Computed values

Formula; Method; αa (300 K) [ppm/°C]; Coefficient of linear thermal expansion (CLTE) parallel to b at 300 K [ppm/°C]; Coefficient of thermal expansion (CTE) in the c direction at 300 K [ppm/°C]
oP10-CrB4; r²SCAN; 6.3; 3.3; 5.7